triclinic KSnTaS5 (P1, No. 1)
functional: r2SCAN+rVV10
volume of the unit cell: 413.9 Å³
number of formula units Z: 2
volume per atom: 25.87 Å³

tetragonal MnCoGa (I4mm, No. 107)
functional: r²SCAN
conventional cell volume: 76.80 Å³
number of atoms in the cell: 6

tetragonal Sr2OTe (P4/nmm, No. 129)
functional: PET-OMAD-S (machine-learned potential)
unit cell volume: 210.2 Å³
number of formula units Z: 2
volume per atom: 26.28 Å³

tetragonal BaPd2Bi2 (P4/nmm, No. 129)
functional: r²SCAN
cell volume (10 atoms): 265.5 Å³
volume per atom: 26.55 Å³

rhombohedral HgIn4Bi4Se (R3m, No. 160)
functional: r²SCAN
cell volume V (hexagonal axes): 1108 Å³
number of atoms in the cell: 30

rhombohedral FeGa(BO3)2 (R-3, No. 148)
functional: r2SCAN+U
unit cell volume (hexagonal axes, Z = 3): 264.3 Å³
volume per atom: 8.810 Å³

MoCo2Au2 (P-3m1)
functional: r²SCAN
conventional cell volume (Z = 1): 74.72 Å³
volume per atom: 14.94 Å³

Co2NiPt3 (P-3m1)
functional: PET-OMat-S (machine-learned potential)
unit cell volume (Z = 1): 80.97 Å³

tetragonal EuNbO2N (P4/mmm, No. 123)
functional: r²SCAN
conventional cell volume (Z = 1): 65.50 Å³
volume per atom: 13.10 Å³

2H-AlP
functional: PET-OMAD-S (machine-learned potential)
conventional cell volume (4 atoms): 81.92 Å³

Na3VSeS3 (Cc)
functional: r2SCAN+rVV10
volume of the conventional unit cell: 709.4 Å³
number of atoms in the cell: 32

InAlN2 (R-3m)
functional: PET-MAD-S 1.6 (machine-learned potential)
unit cell volume (hexagonal axes): 249.7 Å³
number of atoms in the cell: 24

cubic Ta7Ni (Im-3m, No. 229)
functional: r²SCAN
cell volume V (16 atoms): 274.9 Å³

Fe2PdNi6 (C2/m)
functional: PBEsol
unit cell volume (Z = 2): 199.9 Å³

hexagonal Sc3Ir2Cd3 (P-62m, No. 189)
functional: r²SCAN
volume of the unit cell: 155.3 Å³
number of atoms in the cell: 8
volume per atom: 19.42 Å³

trigonal Mo2C (P-3m1, No. 164)
functional: LDA
unit cell volume (3 atoms): 36.20 Å³

trigonal InAlPAs (P3m1, No. 156)
functional: PET-OMAD-S (machine-learned potential)
volume of the unit cell: 96.27 Å³
number of atoms in the cell: 4
volume per atom: 24.07 Å³

triclinic Lu4O5 (P1, No. 1)
functional: r²SCAN
unit cell volume (Z = 3): 391.8 Å³
volume per atom: 14.51 Å³

orthorhombic BaSrO4 (Pmmm, No. 47)
functional: HSE06
unit cell volume: 101.4 Å³
number of atoms in the cell: 6

C8H6Br2N2 (Pca21)
functional: PET-MAD-S 1.6+D3(BJ) (machine-learned potential)
cell volume (72 atoms): 855.4 Å³

hexagonal VMoMn2Si2 (P-62m, No. 189)
functional: r²SCAN
unit-cell volume: 236.3 Å³
number of formula units Z: 3

Ba3In2O6 (I4/mmm)
functional: r²SCAN
cell volume V: 382.4 Å³
number of atoms in the cell: 22
volume per atom: 17.38 Å³

tetragonal Pt5InGa (P4/mmm, No. 123)
functional: AM05
unit cell volume (Z = 1): 112.4 Å³
volume per atom: 16.06 Å³

FeNi4Al3 (Im-3m)
functional: PBE
volume of the conventional unit cell (16 atoms): 191.2 Å³
volume per atom: 11.95 Å³

monoclinic Ni5O4(AsO4)2 (C2, No. 5)
functional: r2SCAN+U
volume of the conventional unit cell (Z = 2): 404.3 Å³
volume per atom: 10.64 Å³

tetragonal TmAgSe2 (P-421m, No. 113)
functional: PBEsol
volume of the unit cell: 185.9 Å³
number of atoms in the cell: 8
volume per atom: 23.24 Å³

trigonal CuScSe2 (P3m1, No. 156)
functional: PBEsol
cell volume (Z = 1): 81.27 Å³
volume per atom: 20.32 Å³

monoclinic Ti4Sb4TeSe3 (C2, No. 5)
functional: PBEsol
unit-cell volume: 501.4 Å³
number of atoms in the cell: 24
volume per atom: 20.89 Å³

Ce2RuBiO6 (P4/mmm)
functional: PBEsol
remark: doubtful
volume of the conventional unit cell (10 atoms): 140.9 Å³

tetragonal Cu8O3S (P-42m, No. 111)
functional: PBEsol
cell volume V: 168.2 Å³
number of atoms in the cell: 12

triclinic In2Ga3AlAs6 (P1, No. 1)
functional: r²SCAN
unit cell volume: 294.6 Å³
number of atoms in the cell: 12

Fe5Pt4 (I4/mmm)
functional: r²SCAN
conventional cell volume (18 atoms): 248.2 Å³
volume per atom: 13.79 Å³